Calculated properties

Calculations on Ti4O5 (P4/n) (double counting: following, bands: r2scan, kelvin: 600, wavelength: 5000) with r²SCAN+DMFT at 600 K with no U on the anions yield an Eg from paramagnetic DMFT optics of 0.0 eV, a 5000 nm optical reflectivity within DMFT of 87 %, an absorption coefficient at a wavelength of 5000 nm from dynamical mean-field theory of 28.7 per μm, a conductivity spectral weight from 0 to 0.5 eV in DMFT, normalised to its band-theory value of 91 %, a flat-surface solar absorptivity calculated by DMFT of 31.7 % and a visible light transmittance of a 10 nm metal film (DMFT) of 56 %.